First-principles data

## VSbS₂ (C2/c, No. 15)
r²SCAN results
absolute value of the nuclear quadrupole coupling constant of antimony: 346 MHz
highest ν_NQR(Sb): 104 MHz
V_zz(S): 5.59 ×10²¹ V/m²
S quadrupolar asymmetry parameter η_Q: 0.19
absolute value of the nuclear quadrupole coupling constant of sulfur: 9.38 MHz
highest ν_NQR(S): 4.72 MHz

## CaLaFeCrO₆ (Pc, No. 7)
r2SCAN+U results
absolute value of the nuclear quadrupole coupling constant of chromium: 31.0 MHz
highest ν_NQR(Cr): 15.5 MHz

## La₂NiCu₃Si₄ (P4̄m2, No. 115)
r²SCAN results
absolute value of the nuclear quadrupole coupling constant of nickel: 3.13 MHz
highest ν_NQR(Ni): 1.56 MHz

## La₂PdZn₄Al₃ (P4̄m2, No. 115)
r²SCAN results
absolute value of the nuclear quadrupole coupling constant of palladium: 156 MHz
highest ν_NQR(Pd): 46.7 MHz

## Sr₂Pd₂Al (Fdd2, No. 43)
r²SCAN results
absolute value of the nuclear quadrupole coupling constant of aluminum: 6.70 MHz
highest ν_NQR(Al): 1.92 MHz

## Sr₆PdSb₂ (P6̄2m, No. 189)
r2SCAN+rVV10 results
absolute value of the nuclear quadrupole coupling constant of antimony: 0.876 MHz
highest ν_NQR(Sb): 0.263 MHz

## Rb₂NaTiF₆ (Immm, No. 71)
r2SCAN+U results
absolute value of the nuclear quadrupole coupling constant of sodium: 0.258 MHz
highest ν_NQR(Na): 0.130 MHz
V_zz(Ti): 8.97 ×10²¹ V/m²
Ti quadrupolar asymmetry parameter η_Q: 0.17
absolute value of the nuclear quadrupole coupling constant of titanium: 53.6 MHz
highest ν_NQR(Ti): 11.4 MHz

## CsLiBeCl₄ (P2₁/m, No. 11)
r2SCAN+rVV10 results
absolute value of the nuclear quadrupole coupling constant of lithium: 0.017 MHz
highest ν_NQR(Li): 0.010 MHz
V_zz(Be): -0.13 ×10²¹ V/m²
Be quadrupolar asymmetry parameter η_Q: 0.94
absolute value of the nuclear quadrupole coupling constant of beryllium: 0.166 MHz
highest ν_NQR(Be): 0.095 MHz

## SrCaTi₂Ge₂O₁₀ (P2₁, No. 4)
r²SCAN results
absolute value of the nuclear quadrupole coupling constant of calcium: 4.19 MHz
highest ν_NQR(Ca): 0.897 MHz

## C₆H₁₂CuN₂O₄ (P2₁/c, No. 14)
r2SCAN+rVV10 results
absolute value of the nuclear quadrupole coupling constant of copper: 51.6 MHz
highest ν_NQR(Cu): 26.2 MHz

## Cs2LiCaBr5 (Cmc21)
r2SCAN+rVV10 results
absolute value of the nuclear quadrupole coupling constant of calcium: 1.54 MHz
highest ν_NQR(Ca): 0.295 MHz

## Ag₃ZnGa (C2/m, No. 12)
r²SCAN results
absolute value of the nuclear quadrupole coupling constant of gallium: 27.8 MHz
highest ν_NQR(Ga): 14.8 MHz